Computed values

With r2SCAN meta-GGA, we obtain for Eu$_{4}$In$_{2}$N (I4$_{1}$/amd) a net magnetization of 0.0 Bohr magnetons per atom.